Simulation summary

Q: What does DFT-r2SCAN give for LaZn9In2 [R-3m, no. 166]?
A: The energy above hull is 120 meV/atom, the cohesive energy is 1.97 eV/atom, the states at Fermi level is 0.31 per eV per atom, the unenhanced Sommerfeld coefficient is 8.8 mJ/(mol K²) and the density is 7.48 g/cm³.

Q: What does DFT-r2SCAN give for Y6AuC3 [P2_1/m, no. 11]?
A: The energy above hull is 50 meV/atom, the cohesive energy is 5.58 eV/atom, the states at Fermi level is 0.54 per eV per atom, the unenhanced Sommerfeld coefficient is 12.6 mJ/(mol K²), the density is 5.96 g/cm³ and the formation energy with spin-orbit coupling is -0.492 eV/atom.